Simulation summary

| compound | space group | method | result |
|---|---|---|---|
| KFeSe2 | Pna2_1 | DFT (r2SCAN) | volume 29 Å³/atom |
| In2IBr | P4/mmm | r2SCAN+rVV10 | formation energy -0.6 eV/atom |
| CaNi2Si5 | P4mm | DFT (r2SCAN) | volume 15 Å³/atom |
| LiMn4O5 | P2 | r2SCAN+U | density 4.16 g/cm³ |